Calculated properties

Formula & Symmetry & Functional & net magnetic moment of the monolayer [μB per formula unit] & Monolayer thickness between outermost atomic centers [Å] & Monolayer strain on release from the crystal [%] & Bulk interlayer spacing [Å] & Closest atomic contact between neighboring layers [Å] \\
\hline
MnBr2 & #166 & r²SCAN+U+rVV10 & 5 & 3.04 & 0.0 & 6.26 & 3.92 \\